When alpha-I$_{2}$Zr (space group P2$_{1}$/m) is calculated with PET-MAD-S 1.6+D3(BJ) (machine-learned potential), the volume of the conventional unit cell is 382.9 Å³ and the number of formula units Z is 4.
We ran DFT (PBEsol) on orthorhombic Au$_{4}$HfZn (space group Cmmm) and found that its unit cell volume is 204.8 Å³, its number of formula units Z is 2 and its volume per atom is 17.07 Å³.
When trigonal F$_{2}$HfO$_{6}$P$_{2}$ (space group P-3m1) is calculated with r²SCAN+rVV10, the unit cell volume (11 atoms) is 146.1 Å³.
When Cd6S2SeTe3 (space group Cm) is calculated with DFT (r2SCAN), the unit cell volume (Z = 2) is 735.3 Å³.
When cubic InP (space group F-43m) is calculated with PBEsol+D3, the cell volume V is 198.7 Å³ and the number of atoms in the cell is 8.
When rhombohedral AlRu (space group R-3m) is calculated with PET-OMat-S (machine-learned potential), the unit cell volume (hexagonal axes, 6 atoms) is 81.41 Å³ and the volume per atom is 13.57 Å³.
We ran DFT (PBE) on tetragonal NaSbZn (space group P4/nmm) and found that its conventional cell volume is 149.9 Å³, its number of formula units Z is 2 and its volume per atom is 24.98 Å³.
When orthorhombic Au$_{8}$TaZr (space group Cmmm) is calculated with PET-OMAD-S (machine-learned potential), the unit-cell volume (Z = 2) is 347.1 Å³ and the volume per atom is 17.36 Å³.
When tetragonal AuMnSb (space group P4/nmm) is calculated with MACE-MPA-0 (machine-learned potential) (remark: not the ground state), the unit cell volume is 134.9 Å³ and the number of atoms in the cell is 6.
When cubic AlBa$_{3}$O (space group Pm-3m) is calculated with hybrid DFT (HSE06), the volume of the conventional unit cell is 163.8 Å³ and the number of atoms in the cell is 5.
We ran DFT (r2SCAN) on rhombohedral O$_{6}$WZn$_{3}$ (space group R-3) and found that its cell volume V (hexagonal axes) is 663.0 Å³ and its number of atoms in the cell is 60.
When Rh2ErSi (space group Pnma) is calculated with DFT (PBE), the unit cell volume is 265.0 Å³ and the number of atoms in the cell is 16.
When rhombohedral S$_{2}$ScSr (space group R-3m) is calculated with SCAN, the conventional cell volume (hexagonal axes, 12 atoms) is 261.2 Å³.
We ran DFT-LDA on tetragonal Fe$_{2}$PtTi$_{3}$ (space group P4/mmm) and found that its unit cell volume is 77.83 Å³ and its number of atoms in the cell is 6.
We ran Stillinger-Weber (force field) on Cd3ZnSe4 (space group P3m1) and found that its unit cell volume (8 atoms) is 210.6 Å³.
When orthorhombic NbPt$_{2}$Si$_{3}$ (space group Pmc2$_{1}$) is calculated with DFT-LDA, the cell volume is 178.9 Å³, the number of formula units Z is 2 and the volume per atom is 14.91 Å³.
When monoclinic As$_{3}$Ga$_{7}$P$_{2}$Sb$_{2}$ (space group Cm) is calculated with DFT (PBEsol), the volume of the conventional unit cell (Z = 2) is 656.0 Å³.
When tetragonal Au$_{3}$In$_{4}$La (space group P4/mmm) is calculated with DFT (r2SCAN), the volume of the unit cell is 190.7 Å³, the number of formula units Z is 1 and the volume per atom is 23.84 Å³.
We ran GFN1-xTB (tight binding) on trigonal MoSe$_{6}$TiW (space group P3m1) (remark: doubtful: it relaxed to a cell whose proportions differ from the given one's by over 8%) and found that its cell volume (9 atoms) is 171.9 Å³ and its volume per atom is 19.10 Å³.
When AsOF (space group R-3m) is calculated with DFT (PBEsol), the cell volume (hexagonal axes, 18 atoms) is 225.4 Å³.
When orthorhombic HgPd$_{4}$Te$_{3}$ (space group Imm2) is calculated with DFT (r2SCAN), the volume of the unit cell (16 atoms) is 339.5 Å³.
We ran DFT (r2SCAN) on triclinic AlAu$_{4}$Ga$_{3}$O$_{8}$ (space group P1) and found that its unit cell volume is 232.9 Å³ and its number of formula units Z is 1.
When Ruddlesden-Popper Sr2TiO4 (space group I4/mmm) is calculated with DFT (PBEsol), the cell volume is 188.1 Å³, the number of atoms in the cell is 14 and the volume per atom is 13.44 Å³.
We ran MACE-MPA-0 (machine-learned potential) on rhombohedral ordered PbZr$_{0.5}$Ti$_{0.5}$O$_{3}$ (space group R3m) and found that its volume of the unit cell (hexagonal axes) is 421.6 Å³, its number of atoms in the cell is 30 and its volume per atom is 14.05 Å³.
We ran DFT (r2SCAN) on orthorhombic AlAs$_{3}$Ga$_{2}$ (space group C222$_{1}$) and found that its conventional cell volume (Z = 4) is 547.2 Å³.
When orthorhombic AgAuLa$_{2}$Mg$_{4}$ (space group Amm2) is calculated with DFT (PBEsol), the volume of the unit cell (48 atoms) is 1160 Å³.
When bct Si (space group I4/mmm) is calculated with DFT (r2SCAN), the cell volume V (8 atoms) is 169.8 Å³.
We ran DFT (PBEsol) on orthorhombic Cd$_{4}$S$_{3}$Se (space group Pmm2) and found that its volume of the conventional unit cell is 204.9 Å³, its number of formula units Z is 1 and its volume per atom is 25.62 Å³.
We ran GFN1-xTB (tight binding) on γ-ClCu and found that its conventional cell volume is 167.1 Å³ and its number of formula units Z is 4.
We ran rev-vdW-DF2 on VPt2S6 (space group P-3m1) and found that its unit cell volume (9 atoms) is 163.4 Å³ and its volume per atom is 18.16 Å³.
We ran DFT (r2SCAN) on tetragonal BaP$_{4}$Pd$_{2}$ (space group I4/mmm) and found that its unit cell volume is 279.3 Å³ and its number of formula units Z is 2.
We ran r²SCAN+rVV10 on InLaNa2Cl6 (space group R3) and found that its cell volume (hexagonal axes) is 854.1 Å³ and its number of atoms in the cell is 30.